Computed values

With r2SCAN, we obtain for TaSe4 (P4/mcc) a Ta-site V_zz of -6.54 ×10²¹ V/m², a quadrupole asymmetry parameter for tantalum of 0.00, an absolute value of the nuclear quadrupole coupling constant of tantalum of 501 MHz, a frequency of the uppermost Ta NQR line of 107 MHz, a Se-site V_zz of 37.1 ×10²¹ V/m² and a quadrupole asymmetry parameter for selenium of 0.17.
With r2SCAN, we obtain for Zr2NiP (P21/m) a Ni-site V_zz of -2.00 ×10²¹ V/m², a quadrupole asymmetry parameter for nickel of 0.53, an absolute value of the nuclear quadrupole coupling constant of nickel of 7.83 MHz, a frequency of the uppermost Ni NQR line of 4.09 MHz, a P-site V_zz of 0.80 ×10²¹ V/m² and a quadrupole asymmetry parameter for phosphorus of 0.61.